Simulation summary

Q: What does r2SCAN+D3(BJ) give for Ca2SCl2 [R-3m, #166] (remark: without LO-TO splitting)?
A: The highest-frequency Γ mode without LO–TO splitting is 299 cm⁻¹.

Task: estimate the r²SCAN result for eta-Ti4Ni2N.
Answer: ε″ (interband, 3 eV) 25 and ε″ (interband, 5 eV) 8.4

Task: estimate the r²SCAN result for a SrSbF5(011) slab [Pbcm, #57] (outermost layer F, subsurface 2 F).
Answer: outward displacement of the outermost F atoms relative to the slab centre 0.14 Å

Task: estimate the HSE06 result for CaAl3 [Fm-3m, #225] (remark: doubtful).
Answer: density of states N(E) averaged over approximately E_F ± 0.2 eV 0.557 states/eV per atom and average electron speed at the Fermi level 8.931 10⁵ m/s

Q: What does r²SCAN give for VNi7Sb2As2 [I4/mmm]?
A: The g(E_F) is 0.58 per eV per atom.

Task: estimate the r²SCAN result for KCd(CO3)F [P-6c2, #188] (remark: signs depend on the cell's orientation).
Answer: piezoelectric stress constant (e22) -0.15 C/m2

Q: What does PET-MAD-S 1.6 (machine-learned potential) give for Zn2ZrO4 [Imma]?
A: The Voigt–Reuss–Hill shear modulus is 60.20 GPa, the Hill-averaged Young's modulus is 160.0 GPa, the Poisson's ratio (Voigt–Reuss–Hill average) is 0.329, the longitudinal sound speed in the polycrystalline material is 6.409 km s⁻¹, the shear sound speed (polycrystalline) is 3.236 km s⁻¹ and the Debye temperature Θ_D from the average sound velocity is 474.4 K.

Q: What does r²SCAN give for Ba3Sn2Ge4 [C2/m, #12]?
A: The shortest Ge–Ge bond length is 2.57 Å, the minimum Sn–Ge interatomic distance is 2.78 Å and the minimum Ba–Ge interatomic distance is 3.31 Å.

Q: What does HSE06 give for AgGaTeS [Cc, #9]?
A: The computed smallest valence-to-conduction band separation at the same k-point is 1.58 eV, the computed band-gap energy (incl. SOC) is 1.50 eV, the D_calc is 5.39 g/cm³ and the energy relative to the most stable decomposition products is 30 meV atom⁻¹.

Task: estimate the r2SCAN+rVV10 result for AgGaSiSe4 [I-4, #82].
Answer: Pugh's ratio B/G 2.00, longitudinal sound velocity 3.66 km s⁻¹, v_t 2.00 km s⁻¹, v_m 2.23 km s⁻¹, Debye characteristic temperature 230 K and minimum lattice contribution to the thermal conductivity 0.51 W/m·K

Q: What does r²SCAN give for MgRh2O4 [Pnma]?
A: The E_above_hull is 59 meV atom⁻¹, the atomisation energy per atom is 4.86 eV/atom and the D_calc is 6.94 g/cm³.

Task: estimate the LAK result for MgTiCdGa [Pmmm] (-0.5% biaxial strain in the (010) plane).
Answer: density of states N(E) averaged over approximately E_F ± 0.2 eV 0.438 states/eV per atom and average electron speed at the Fermi level 4.603 10⁵ m/s

Task: estimate the r2SCAN+rVV10 result for C22H24O6S2 [P-1, #2].
Answer: ∂E_g/∂p -83.7 meV/GPa, computed volumetric deformation potential of the energy gap 1.15 eV, computed volume deformation potential of the minimum direct band gap 1.15 eV and bulk modulus under hydrostatic loading 13.8 GPa

Q: What does r²SCAN give for Ca3Pd7Ag2 [R-3m]?
A: The intraband plasma frequency is 3.48 eV, the v_F,rms is 4.99 ×10⁵ m/s, the product of electrical resistivity ρ and carrier mean free path λ is 21.5 ×10⁻¹⁶ Ω m², the smallest intraband plasma frequency is 2.88 eV, the plasma frequency along the direction where it is highest is 3.74 eV and the product of bulk resistivity and mean free path (ρ_0λ) along the optimal axis is 18.9 ×10⁻¹⁶ Ω m².

Q: What does r²SCAN give for ThRu2Si2 [I4/mmm, #139]?
A: The ε″ (interband, 0.5 eV) is 24, the ε″ (interband, 0.75 eV) is 19, the ε″ (interband, 1 eV) is 14, the ε″ (interband, 1.25 eV) is 12, the ε″ (interband, 1.5 eV) is 12 and the ε″ (interband, 2 eV) is 16.

Q: What does HSE12s give for Au2AgCu [P4/mmm, #123]?
A: The V/N is 16.3 A^3/atom.